{"compound": "InGaAl4As6", "space_group": "Cm", "method": "HSE06", "volume of the unit cell [Å³]": 569.0, "number of formula units Z": 2}
{"compound": "CaNiF6", "space_group": "R-3", "method": "r2SCAN+U", "volume of the conventional unit cell (hexagonal axes) [Å³]": 264.0, "number of atoms in the cell": 24}
{"compound": "Li2CeAs2", "space_group": "P-3m1", "method": "PET-OMat-S (machine-learned potential)", "unit-cell volume (5 atoms) [Å³]": 108.6}
{"compound": "Ru2Ni", "space_group": "P-62m", "method": "PBEsol", "volume of the unit cell [Å³]": 74.73, "number of formula units Z": 2, "volume per atom [Å³]": 12.45}
{"compound": "antiperovskite ZnCNi3", "method": "PBE", "unit cell volume [Å³]": 53.53, "number of formula units Z": 1}
{"compound": "TaZn3", "space_group": "P-6m2", "method": "r²SCAN", "cell volume V [Å³]": 61.89, "number of atoms in the cell": 4}
{"compound": "AlP", "space_group": "P6_3/mmc", "method": "LDA", "volume of the unit cell (4 atoms) [Å³]": 95.44, "volume per atom [Å³]": 23.86}
{"compound": "TiTa5Re10N24", "space_group": "C2", "method": "r²SCAN", "cell volume V (Z = 2) [Å³]": 880.8}
{"compound": "La3Pd8Ga3", "space_group": "C2/m", "method": "r²SCAN", "cell volume V (28 atoms) [Å³]": 538.4, "volume per atom [Å³]": 19.23}
{"compound": "Co4Mn3Al", "space_group": "Im-3m", "method": "r²SCAN", "volume of the conventional unit cell (Z = 2) [Å³]": 182.3}
{"compound": "SrCrMn2F8", "space_group": "Cmmm", "method": "PBEsol", "remark": "not the ground state", "cell volume V (24 atoms) [Å³]": 348.4}
{"compound": "Heusler ScPd2In", "space_group": "Fm-3m", "method": "OFR2", "cell volume [Å³]": 274.1, "number of atoms in the cell": 16, "volume per atom [Å³]": 17.13}
{"compound": "Ba2PdCu3Ga4", "space_group": "P-4m2", "method": "PBEsol", "volume of the unit cell [Å³]": 199.8, "number of atoms in the cell": 10}
{"compound": "Ag3Al", "space_group": "Pm-3m", "method": "r²SCAN", "cell volume (Z = 1) [Å³]": 66.60}
{"compound": "Nb4Fe5Ge", "space_group": "P4/mmm", "method": "MACE-MPA-0 (machine-learned potential)", "volume of the unit cell (Z = 1) [Å³]": 140.4, "volume per atom [Å³]": 14.04}
{"compound": "Sc2SbO2", "space_group": "I4/mmm", "method": "OFR2", "unit cell volume (10 atoms) [Å³]": 162.3}
{"compound": "ZrMoSe4", "space_group": "P2/m", "method": "rev-vdW-DF2", "cell volume V [Å³]": 132.0, "number of formula units Z": 1, "volume per atom [Å³]": 22.01}
{"compound": "Y4Sc2C3", "space_group": "C2/m", "method": "LDA", "cell volume V (18 atoms) [Å³]": 359.6}
{"compound": "Si2CGe", "space_group": "P-4m2", "method": "PBEsol", "cell volume V (4 atoms) [Å³]": 59.56, "volume per atom [Å³]": 14.89}
{"compound": "La5O2NS4", "space_group": "C2/m", "method": "r²SCAN", "unit-cell volume [Å³]": 1066, "number of formula units Z": 4}
{"compound": "HgMg2S2Se", "space_group": "P3m1", "method": "PET-OMat-S (machine-learned potential)", "unit-cell volume [Å³]": 153.6, "number of formula units Z": 1}
{"compound": "MgGeP2", "space_group": "I-42d", "method": "MACE-MPA-0+D3(BJ) (machine-learned potential)", "volume of the unit cell [Å³]": 345.1, "number of formula units Z": 4}
{"compound": "Zn2SeTe", "space_group": "R3m", "method": "PBEsol", "cell volume V (hexagonal axes, 12 atoms) [Å³]": 301.8}
{"compound": "Sc4Pd3Au", "space_group": "Pm", "method": "r²SCAN", "conventional cell volume (8 atoms) [Å³]": 151.6, "volume per atom [Å³]": 18.95}
{"compound": "Sc4TeSe", "space_group": "Cmcm", "method": "PBEsol", "volume of the conventional unit cell [Å³]": 490.0, "number of atoms in the cell": 24}
{"compound": "Cu2ZnSiSe2S2", "space_group": "C2", "method": "r²SCAN", "cell volume V (16 atoms) [Å³]": 310.9}
{"compound": "CsNS", "space_group": "Amm2", "method": "r²SCAN", "volume of the unit cell [Å³]": 156.4, "number of formula units Z": 2}
{"compound": "Cu2ZnB2S5", "space_group": "P21", "method": "r²SCAN", "unit cell volume (20 atoms) [Å³]": 314.0}
{"compound": "KYSiSe3S", "space_group": "P2_1", "method": "MACE-MPA-0 (machine-learned potential)", "volume of the conventional unit cell (14 atoms) [Å³]": 395.7}
{"compound": "LaBS3", "space_group": "Pna2_1", "method": "r²SCAN", "unit cell volume (20 atoms) [Å³]": 425.8}
{"compound": "NbZrCN", "space_group": "R3m", "method": "PBEsol", "conventional cell volume (hexagonal axes, 12 atoms) [Å³]": 137.7}
{"compound": "Zr4InSnC2", "space_group": "P-6m2", "method": "r²SCAN", "unit cell volume [Å³]": 145.9, "number of atoms in the cell": 8}